First-principles data

We ran DFT-HSE06 on Cu3Cr4(PO4)6 (space group P-1) and found that its maximum absolute local magnetic moment on Cr (atomic-sphere integration) is 2.38 μB and its maximum absolute local magnetic moment on Cu (atomic-sphere integration) is 0.81 μB.
We ran CAM-B3LYP on a neutral vacant Y site (site 2 of 3) in Y$_6$RuI$_{10}$ (yttrium ruthenium iodide) (space group P-1, no. 2) (supercell size: 34 atoms) (remark: doubtful) and found that its computed maximum gap around the Fermi energy is 2.952 eV.
We ran LDA (VWN) on CaMn2Sb2 (space group P-3m1) (+3% biaxial strain in the (0001) plane) (remark: not the ground state) and found that its net magnetization is 1.2 μ_B/atom.
When wurtzite-derived zinc silicon nitride (ion: Li, by: interstitial, directions: 1) is calculated with a search for hops corrected in HSE06 (with a learned potential, which alone relaxed some or all structures), the HSE06 diffusion barrier for interstitial lithium along the most favourable path is 1.071 eV.
We ran DFT-r2SCAN on AuGa intermetallic (space group Cmcm, no. 63) and found that its ħω_p (intraband, unscreened) is 6.82 eV, its minimum unscreened plasma energy over polarizations is 5.99 eV, its lowest bulk plasmon energy is 11.69 eV, its −ε$_1$/ε$_2$ at 633 nm is 0.26, its total solar absorptance of an opaque surface is 33 % and its light transmittance τ$_v$ of a 10 nm layer is 21 %.
When Ru5Pt (space group Amm2) is calculated with DFT-r2SCAN, the real permittivity ε′ at 633 nm is -7.9 and the imaginary permittivity ε″ at 633 nm is 50.
When Ag$_5$Au$_2$Al intermetallic (space group Pbam, no. 55) is calculated with DFT-r2SCAN, the Au–Al nearest-neighbor distance is 2.71 Å and the distance between nearest silver atoms is 2.82 Å.
We ran DFT-r2SCAN on Rb3Tl3PbO8 (space group R-3m) and found that its ab-plane effective electron mass is 0.32 m0 and its effective electron mass in the c direction is 0.46 m0.
When Cr$_5$Ge$_3$ (chromium germanide) (space group I4/mcm, no. 140) is calculated with DFT-r2SCAN, the S$_{11}$ + S$_{12}$ at 0 K is 5.33 1/TPa, the elastic compliance S$_{13}$ at 0 K is -1.50 1/TPa and the elastic compliance S$_{33}$ at 0 K is 7.90 1/TPa.
When BiO$_2$PPd$_2$Y$_2$ (space group P4mm, no. 99) is calculated with DFT-r2SCAN, the DOS within ~0.2 eV of E$_F$ is 0.701 states/eV per atom.
We ran DFT-r2SCAN on the (111) surface of Ni2MnAl (space group Fm-3m) (ending in Mn over Ni) and found that its vacuum work function is 3.8 eV.
When K$_4$HoAc$_3$S$_8$ (potassium holmium actinium sulfide) (space group R-3m, no. 166) is calculated with r2SCAN+rVV10 shifted to the HSE06 gap (remark: 4f levels left out), the E$_{onset}$ (direct absorption, α = 1/μm) is 3.67 eV, the computed absorption onset energy minus bandgap is 0.20 eV, the E$_{onset}$ (direct absorption, α = 10/μm) is 3.97 eV, the direct absorption coefficient at 589 nm is 0.00 per μm and the ideal solar cell efficiency for a 0.5 μm thick absorber with direct absorption only is 0.7 %.